Computed values

Formula	Symmetry	Theory	Volume of the conventional unit cell [Å³]	Number of atoms in the cell
Nb7Rb2O18	P-3m1, No. 164	DFT (r2SCAN)	415.8	27